Calculated properties

Task: estimate the MACE-MPA-0 (machine-learned potential) result for YSc3AlN5 [I4mm].
Answer: volume of the unit cell (Z = 2) 236.3 Å³ and volume per atom 11.81 Å³

Task: estimate the PBEsol result for MgHgSe2 [Cm].
Answer: unit cell volume (16 atoms) 440.0 Å³ and volume per atom 27.50 Å³

Task: estimate the SevenNet-0 (machine-learned potential) result for ordered In0.4Al0.6As0.6P0.4 [Imm2].
Answer: unit-cell volume 488.9 Å³, number of atoms in the cell 20 and volume per atom 24.44 Å³

Task: estimate the r2SCAN+rVV10 result for K3Mn2OsH9 [P63/mmc].
Answer: unit-cell volume 435.3 Å³ and number of atoms in the cell 30

Q: What does r2SCAN+rVV10 give for TiNi6Si [P4/mmm]?
A: The unit-cell volume (8 atoms) is 86.34 Å³.

Q: What does r2SCAN+rVV10 give for NaTeO3 [R3]?
A: The cell volume V (hexagonal axes) is 371.7 Å³ and the number of formula units Z is 6.

Q: What does SevenNet-0 (machine-learned potential) give for PdPtBiI [P3m1]?
A: The cell volume is 95.19 Å³, the number of formula units Z is 1 and the volume per atom is 23.80 Å³.

Task: estimate the vdW-DF-cx result for ordered Sn0.5Ge0.5O2 [Pmn21].
Answer: unit-cell volume (12 atoms) 134.5 Å³

Q: What does PET-OMat-S (machine-learned potential) give for SiO2 (silicon(IV) oxide) [Cc]?
A: The unit-cell volume (Z = 8) is 376.4 Å³.

Task: estimate the PBEsol result for Nb2PdTe4 [C2/m].
Answer: conventional cell volume 321.1 Å³, number of formula units Z 2 and volume per atom 22.94 Å³

Task: estimate the PBEsol result for Li2CaAsP [I4mm].
Answer: volume of the unit cell (Z = 2) 178.8 Å³

Task: estimate the SevenNet-l3i5 (machine-learned potential) result for CaCuNiGa2 [I-4m2].
Answer: cell volume V 176.7 Å³, number of formula units Z 2 and volume per atom 17.67 Å³

Task: estimate the r2SCAN result for MoCo2Ni [P4/mmm].
Answer: cell volume 45.43 Å³ and number of formula units Z 1

Task: estimate the vdW-DF2 result for Cr2(SO4)3 [R-3].
Answer: unit-cell volume (hexagonal axes, Z = 6) 1333 Å³

Task: estimate the PBEsol result for Ti3PtSi4 [Pm].
Answer: volume of the conventional unit cell 115.8 Å³ and number of formula units Z 1

Task: estimate the PBEsol result for Ba2CaO3 [Immm].
Answer: conventional cell volume (12 atoms) 218.6 Å³ and volume per atom 18.22 Å³

Task: estimate the r2SCAN result for InGaAl2B2Sb6 [P1].
Answer: unit cell volume 313.7 Å³, number of formula units Z 1 and volume per atom 26.14 Å³

Q: What does PBE give for Ca3SiO [Pnma]?
A: The unit cell volume is 421.6 Å³ and the number of formula units Z is 4.

Task: estimate the EAM (force field) result for Ta4Pd [I4/mmm].
Answer: conventional cell volume (10 atoms) 178.8 Å³ and volume per atom 17.88 Å³

Q: What does r2SCAN give for Cd7SSe4Te2 [R-3m]?
A: The unit cell volume (hexagonal axes) is 1010 Å³ and the number of atoms in the cell is 42.

Task: estimate the HSE06+D3 result for COS (carbonyl sulphide) [R3m].
Answer: cell volume V (hexagonal axes) 205.8 Å³, number of formula units Z 3 and volume per atom 22.87 Å³

Q: What does r2SCAN+rVV10 give for AuSn2Se4 [R-3m]?
A: The conventional cell volume (hexagonal axes, 21 atoms) is 504.6 Å³.

Task: estimate the r2SCAN result for Ta3Co4Ge2Si2 [Immm].
Answer: conventional cell volume (Z = 2) 289.9 Å³

Task: estimate the SOGGA result for ZnSn2Se3 [Immm].
Answer: unit cell volume 279.3 Å³ and number of formula units Z 2